{"formula": "strontium indium oxide", "sg": "Fd-3m, No. 227", "xc": "r2SCAN", "rms atomic displacement of strontium per Cartesian direction at 298 K [Å]": 0.087, "rms atomic displacement of indium per Cartesian direction at 298 K [Å]": 0.078, "rms atomic displacement of oxygen per Cartesian direction at 298 K [Å]": 0.091}
{"formula": "NiPtGa", "sg": "Pnma, No. 62", "xc": "r2SCAN", "L*": 80, "a*": 1, "CIE 1976 b* coordinate": 9, "C* value in CIELAB color space": 9}
{"formula": "CuInSb2Se5", "sg": "Cmc21", "xc": "r2SCAN+rVV10", "energy offset between the first and second valence bands [eV]": 0.14}
{"formula": "Eu3In2P4", "sg": "Pnnm, No. 58", "xc": "vdW-DF-cx", "enthalpy of formation [eV/atom]": -0.92}
{"formula": "Cs3PbCo2F9", "sg": "P-3m1, No. 164", "xc": "r2SCAN+U", "E_above_hull [meV atom⁻¹]": 10, "volumetric mass density [g/cm3]": 5.77, "heat of formation with spin-orbit effects included [eV/atom]": -2.645}
{"formula": "PbCeN", "sg": "P4/nmm, No. 129", "xc": "r2SCAN", "mean atomic volume [Å^3/atom]": 22.6}
{"formula": "lithium lutetium orthosilicate", "sg": "Pnma, No. 62", "xc": "r2SCANh", "calculated band gap E_g [eV]": 6.39}
{"formula": "chalcopyrite copper indium disulfide", "sg": "I-42d, No. 122", "measured": "Debye temperature = 264 K (bulk)", "xc": "MS2", "v_L [km s⁻¹]": 4.72, "transverse sound velocity v_t [km s⁻¹]": 2.30, "θ_Debye [K]": 275}
{"formula": "TaRhRu", "sg": "P63/mmc, No. 194", "xc": "WC", "remark": "doubtful: it includes the strain energy of another functional's geometry", "enthalpy of formation [eV/atom]": -0.34}
{"formula": "In5Ga3Te2Se6", "sg": "P1, No. 1", "case": "indium-site cadmium (site 1 of 5), 1-in-10 replacement", "xc": "r2SCAN+D3(BJ)", "energy of substitution [eV]": 0.88}
{"formula": "SrBiO3", "sg": "C2/m, No. 12", "xc": "r2SCAN", "mean Bader charge on strontium atoms [e]": 1.64, "mean Bader charge on bismuth atoms [e]": 2.25, "mean Bader charge on oxygen atoms [e]": -1.30}
{"formula": "Zr2CrCo3", "sg": "R-3m", "xc": "r2SCAN", "number of 4d electrons per zirconium atom in filled states": 3.2, "occupied Zr 4d band centre relative to E_F [eV]": -2.27, "number of 3d electrons per chromium atom in filled states": 5.2, "occupied Cr 3d band centre relative to E_F [eV]": -1.70, "number of 3d electrons per cobalt atom in filled states": 7.8, "occupied Co 3d band centre relative to E_F [eV]": -2.33}
{"formula": "Au7Bi", "sg": "Fm-3m", "case": "Sb substituting for Bi, 1 in 4", "xc": "PBEsol", "energy of substitution [eV]": -0.26}
{"formula": "Ra3(AsO4)2", "sg": "R-3m", "xc": "r2SCAN", "electric field gradient V_zz at As [×10²¹ V/m²]": -1.69, "EFG asymmetry parameter η at the As site": 0.00, "As quadrupolar coupling constant C_Q (absolute value) [MHz]": 12.7, "highest nuclear quadrupole resonance frequency of arsenic [MHz]": 6.35}
{"formula": "delafossite copper aluminum dioxide", "sg": "R-3m, No. 166", "xc": "HSE03", "calculated band gap E_g [eV]": 3.21}
{"formula": "ZrCoCu2", "sg": "I4/mmm, No. 139", "case": "(100) surface, 5.4-Å-thick slab", "xc": "PBEsol", "work function φ [eV]": 4.30}
{"formula": "Mn2OF3", "sg": "Amm2", "xc": "r2SCAN+U", "plasma frequency ω_p [eV]": 0.84, "square root of the mean-square Fermi velocity [×10⁵ m/s]": 1.67, "resistivity–mean free path product (ρλ) [×10⁻¹⁶ Ω m²]": 133, "ħω_p,min [eV]": 0.47, "maximum plasma energy ħω_p [eV]": 1.28, "product of resistivity and electron mean free path along the most favourable axis [×10⁻¹⁶ Ω m²]": 68.7}
{"formula": "Mg2Zn17", "sg": "R-3m", "xc": "r2SCAN", "volume-specific absorption cross-section σ_abs/V of a small sphere in H₂O (400–700 nm) [μm²/μm³]": 6.3, "volume-specific absorption cross-section σ_abs/V of a small sphere in H₂O (700–1350 nm) [μm²/μm³]": 2.1}
{"formula": "AgAuZnGeTe4", "sg": "I-4, No. 82", "case": "same cell size and shape as AgAuCdGeTe4", "xc": "PET-MAD-S 1.6 (machine-learned potential)", "lowest optical-branch frequency at the BZ center (negative for an imaginary mode) [cm⁻¹]": 21.42}
{"formula": "Mg2AgIn3", "sg": "Pmm2", "xc": "r2SCAN", "ρ × λ (worst axis) [×10⁻¹⁶ Ω m²]": 12.0}
{"formula": "MnTiO4", "sg": "P21/c, No. 14", "case": "absolute temperature 300 K", "xc": "r2SCAN+U", "force from third-order IFCs as % of that from second-order IFCs at classical thermal displacements": 14, "percentage contribution of four-phonon processes to the scattering of heat-carrying phonons": 7, "tunnelling contribution as a percentage of thermal conductivity": 5}
{"formula": "Hf3Ti3Ir2", "sg": "R32, No. 155", "xc": "HSE06", "mean atomic volume [Å^3/atom]": 17.5}
{"formula": "Li8Nb2O9", "sg": "P-1, No. 2", "case": "lithium antisite on the niobium site, Wyckoff position 2i (0.14, 0.12, 0.86)", "xc": "r2SCAN with HSE06 band edges", "remark": "further charges may be stable", "FWHM at 300 K of the luminescence from electron capture by a centre of charge -1 [eV]": 0.83}
{"formula": "Ti3MoRu3Co", "sg": "P4mm, No. 99", "case": "under biaxial strain of +3% in the (100) plane, other dimensions fixed", "xc": "HSEsol", "electronic density of states near the Fermi level (within about 0.2 eV) [states/eV per atom]": 0.282, "DOS spin polarization near E_F [%]": 10.64, "largest local magnetic moment (spin contribution) [μ_B]": 2.017}